DFT results

monoclinic As8Ga31MoSb24 (Cm) by r²SCAN+rVV10 (remark: the magnetic order is undecided) -> net magnetic moment 0.00 μB/formula unit
monoclinic AgCoNi6 (P2/m) by HSE06 (remark: doubtful: the cell isn't fully relaxed; another spin order may be lower) -> net magnetic moment 7.12 μB/formula unit
InSi3N5 (P212121) by r²SCAN -> net magnetic moment 0.00 μB/formula unit
monoclinic BCu2H2LiO10P2 (C2/c) by r²SCAN -> net magnetic moment 2.00 μB/formula unit
orthorhombic FeMn3Ni4Pt (Imm2) by PBEsol (remark: not the ground state) -> net magnetic moment 13.35 μB/formula unit
triclinic Fe8O9 (P-1) by r²SCAN+U -> net magnetic moment 0.00 μB/formula unit
Mn2BO4 (Pnma) by r²SCANh -> net magnetic moment 0.00 μB/formula unit
monoclinic Hg2O4W (C2/c) by r²SCAN+U -> net magnetic moment 0.00 μB/formula unit
monoclinic AgMn3Ni (Cm) by rev-vdW-DF2 (remark: another spin order may be lower) -> net magnetic moment 10.91 μB/formula unit
orthorhombic Au3Mn2Pd (Cmmm) by LDA -> net magnetic moment 0.00 μB/formula unit
Cu4CoSn2S7 (C2) by HSE06 (remark: not the ground state) -> net magnetic moment 3.00 μB/formula unit
cubic ErHg2In (Fm-3m) by r²SCAN (remark: 4f moments left out) -> net magnetic moment 0.00 μB/formula unit
triclinic Mn2O6SbV (P1) by r²SCAN+U -> net magnetic moment 2.0 μB/formula unit
ZrBe2P2 (P-3m1) by r²SCAN -> net magnetic moment 0.00 μB/formula unit
hexagonal PbS3Ta2 (P-6m2) by r²SCAN -> net magnetic moment 0.00 μB/formula unit
hexagonal LaNiSb (P63/mmc) by r²SCAN+rVV10 -> net magnetic moment 0.00 μB/formula unit
Cr6Ni16Si7 (Fm-3m) by r²SCAN -> net magnetic moment 8.25 μB/formula unit
MgMn(CO3)2 (P2/c) by r²SCAN+U -> net magnetic moment 0.00 μB/formula unit
orthorhombic Ni3O4 (Cmmm) by PBE+U -> net magnetic moment 0.00 μB/formula unit
tetragonal C5Ta4V (I4/m) by r²SCAN+rVV10 -> net magnetic moment 0.00 μB/formula unit
tetragonal Au2Hf (I4/mmm) by revTPSS -> net magnetic moment 0.00 μB/formula unit
rhombohedral CoO3Sn (R-3) by r²SCAN (remark: other calculations of this phase find no net moment) -> net magnetic moment 3.00 μB/formula unit
monoclinic O6SSb2 (C2/c) by r²SCAN+D4 -> net magnetic moment 0.00 μB/formula unit
rhombohedral MnPSe3 (R-3) by rev-vdW-DF2 -> net magnetic moment 0.00 μB/formula unit